Calculated properties

At the hybrid DFT (HSE06) level, Ba5 O1 S1 Sb2 in P4/mmm, no. 123 shows a min. optical phonon freq. at Γ (imag. as negative) of -67.54 cm^-1.